* SmMgTl [P-62m], conduction electrons: HSE06 Seebeck coefficient S at T = 900 K and doping concentration 1e+18 cm⁻³ -23 μV/K, Seebeck coefficient S at T = 900 K and doping concentration 1e+19 cm⁻³ -23 μV/K, Seebeck coefficient S at T = 900 K and doping concentration 1e+20 cm⁻³ -29 μV/K, Seebeck coefficient S at T = 900 K and doping concentration 1e+21 cm⁻³ -51 μV/K
* CsAsF6 [R-3]: r2SCAN+rVV10 heat of formation -2.71 eV/atom
* YAu2Zn3 [P6/mmm]: r2SCAN B0 113 GPa
* Cs2Rb3UO6 [C2/m]: r2SCAN shortest U–O bond length 2.06 angstrom, shortest Rb–O bond length 2.78 angstrom, shortest Cs–O bond length 3.01 angstrom
* Li4Ba3As4 [Immm], absolute temperature 300 K: r2SCAN lattice component of thermal conductivity (κl) 1.5 W/m·K, lattice thermal conductivity without isotope scattering 1.5 W/m·K, κ_lat (grain size 100 nm) 1.2 W/m·K, phonon thermal diffusivity 0.94 mm²/s, CV/V 1.59 MJ/(m³ K), heat-capacity-weighted phonon–phonon linewidth in per cent of frequency 3.0
* CaLa2Au8 [C2/m]: r2SCAN Ca-3d N(EF) per eV per Ca atom 0.20, La-5d N(EF) per eV per La atom 0.51, La-4f N(EF) per eV per La atom 0.059, Au-5d N(EF) per eV per Au atom 0.040
* Cu3Se2 on top of 3C-SiC(110): r2SCAN interfacial energy γ 1.92 J/m^2
* thorium(IV) phosphide (Th3P4) [I-43d], absolute temperature 600 K: r2SCAN lattice component of thermal conductivity (κl) 2.2 W/m·K, lattice thermal conductivity without isotope scattering 2.2 W/m·K, κ_lat (grain size 100 nm) 1.7 W/m·K, phonon thermal diffusivity 1.3 mm²/s, CV/V 1.74 MJ/(m³ K), heat-capacity-weighted phonon–phonon linewidth in per cent of frequency 2.4
* Sr3Mg2Zn9 [Immm]: r2SCAN heat of formation -0.22 eV/atom
* Rb2KGaBr4 [P2/m]: r2SCAN + spin-orbit coupling VB spin splitting 0.00 meV, valence-band spin-splitting coefficient α 0.00 eV Å, CB spin splitting 0.00 meV, conduction-band spin-splitting constant α 0.00 eV Å
* Si with an a-Zr0.7La0.3O1.85 overlayer: dielectric-dependent PBE0 (remark: a learned potential made the glass; this method failed its lab check) computed gate dielectric bandgap 5.725 eV
* MgScGaS4 [Imma]: r2SCAN B0 83 GPa